Simulation summary

crystal	symmetry	system	functional	result
LaCrZr2N4	Cmcm	-	DFT-r2SCAN	elastic constant C44 91.0 GPa; elastic constant C55 110 GPa; elastic constant C66 128 GPa
Zn4TaNbO9	P3c1	-	PET-OMat-S (machine-learned potential)	volume 11.4 Å3/atom
Au2In3Ag	P-4m2	-	DFT-PBEsol	lowest Γ-point phonon frequency excluding acoustic modes (imaginary reported as negative) 42.91 cm-1; phonon-limited in-plane resistivity ρab at 300 K 9.829 micro-ohm cm; phonon-limited electrical resistivity ρc at 300 K 11.43 micro-ohm cm; EPC constant λ 0.496; mean free path le of conduction electrons at 300 K 10.98 nm
TbPtSn	Pnma	-	DFT-r2SCAN	EFG Vzz (Sn) 10.9 ×10²¹ V/m²; quadrupole asymmetry parameter for tin 0.06
ZrNb2	P63/mmc	-	r2SCAN with the coupling to phonons	γ (r2SCAN, with SOC correction if any) 18.45 mJ/(mol K²)
YMg2Zn	Cmcm	-	DFT-r2SCAN	minimum Mg–Zn interatomic distance 2.77 Å; minimum Y–Zn interatomic distance 3.07 Å
3R-AgNiO2	-	(0001) facet, outermost layer a half layer of Ag, subsurface O	DFT-r2SCAN	E_vac − EF 3.81 eV
TaP	I4_1md	(1 0 1) facet, outermost layer P, subsurface Ta	DFT-r2SCAN	E_vac − EF 5.14 eV